DFT results

[self-consistent phonons (a learned potential corrected by r²SCAN+rVV10, on DFT's structure as the potential relaxed it when warm)] Ta3Te in C2/m, No. 12, temperature: 1000: SCPH phonon entropy Sph(1000 K) from an ML potential with an r²SCAN correction = 281.6 J/(mol K), anharmonicity measure σ^A at 1000 K without zero-point motion (SCPH, r2SCAN-corrected potential) = 0.29